Crystal, Space group, Theory, Result
Ag3VS4, P-43n, r2SCAN+rVV10, magnetic moment 0.00 μB per atom
MgAuP, "P3m1, trigonal", HSE06, calculated E_g 0.00 eV
CsSnBiBr6, "P312, trigonal", HSE06, unit-cell parameter a 7.626 Å; unit cell dimension c 8.058 Å; D_calc 3.846 g/cm3; average nearest-neighbor distance 2.979 Å
SrLa3Ir8, "R3m, rhombohedral", r2SCAN, unscreened Drude plasma energy 2.73 eV; smallest principal Drude plasma energy ħω_p 2.63 eV; lowest plasmon frequency 12.68 eV; Q_LSP (−ε′/ε″) at 633 nm 0.38; total solar absorptance of an opaque surface 34 %; visible light transmittance of a 10 nm film 19 %